Simulation summary

Formula & Symmetry & Functional & Result \\
\hline
CuMg3Rh2 & Cmmm & PET-OMat-S (machine-learned potential) & unit cell volume (12 atoms) 182.2 Å³ \\
lithium tetraselenophosphate & P-43m & HSE06 hybrid DFT & unit cell volume 248.8 Å³; number of atoms in the cell 8 \\
AsHPdU & P3m1 & r2SCAN meta-GGA & volume of the conventional unit cell 63.96 Å³; number of formula units Z 1 \\
cubic perovskite cesium cadmium fluoride & Pm-3m & r2SCAN+rVV10 & volume of the unit cell 88.10 Å³; number of formula units Z 1 \\
silicon-I & - & LAK & unit-cell volume 162.8 Å³; number of atoms in the cell 8 \\
Ni7AgCuSn3 & Imm2 & r2SCAN meta-GGA & cell volume V 320.4 Å³; number of formula units Z 2 \\
Al2MoN4V & P3m1 & MACE-MPA-0 (machine-learned potential) & cell volume V 73.41 Å³; number of atoms in the cell 8 \\
CaSnP2Se6 & P21 & r2SCAN meta-GGA & unit cell volume 518.8 Å³; number of atoms in the cell 20 \\
Fe2GeO5 & P-1 & r2SCANh & unit cell volume (32 atoms) 350.1 Å³ \\
MgO4Sn2 & R3m & SevenNet-0 (machine-learned potential) & cell volume V (hexagonal axes, Z = 6) 603.2 Å³; volume per atom 14.36 Å³ \\
CuGe2As3 & Cc & r2SCAN meta-GGA & cell volume V (24 atoms) 527.8 Å³ \\
Cu2Ni & Immm & r2SCAN meta-GGA & unit-cell volume (6 atoms) 66.18 Å³ \\
HfZr2Ru3Co3Al3 & Imm2 & r2SCAN meta-GGA & unit cell volume (Z = 2) 346.6 Å³ \\
GeNTh & P2_1/m & r2SCAN meta-GGA & volume of the conventional unit cell 122.6 Å³; number of formula units Z 2 \\
Hg3SSe2 & Cmc2_1 & r2SCAN meta-GGA & volume of the unit cell (24 atoms) 680.5 Å³ \\
AuNa6O12Sc5 & P-1 & r2SCAN meta-GGA & unit cell volume 286.1 Å³; number of formula units Z 1 \\
Ge2N4Ti & P-3m1 & r2SCAN meta-GGA & volume of the conventional unit cell 80.22 Å³; number of formula units Z 1 \\
SbNO & P32 & MS1 & volume of the unit cell 155.1 Å³; number of atoms in the cell 9; volume per atom 17.23 Å³ \\
Al4As7In4N & R3m & N12 & unit cell volume (hexagonal axes) 1120 Å³; number of atoms in the cell 48; volume per atom 23.34 Å³ \\
HfSiTa & P4/nmm & r2SCAN meta-GGA & cell volume 106.3 Å³; number of formula units Z 2 \\
AlAuCuGa & F-43m & PET-OMat-S (machine-learned potential) & conventional cell volume 248.4 Å³; number of atoms in the cell 16; volume per atom 15.52 Å³ \\
AlIn3P3Sb & Cm & HSE06 hybrid DFT & unit cell volume 420.5 Å³; number of atoms in the cell 16 \\
AgGaSc & P6_3/mmc & PET-MAD-S 1.6 (machine-learned potential) & cell volume 110.2 Å³; number of atoms in the cell 6 \\
Ir2PdZr & P4/mmm & PET-OMAD-S (machine-learned potential) & cell volume (4 atoms) 61.18 Å³ \\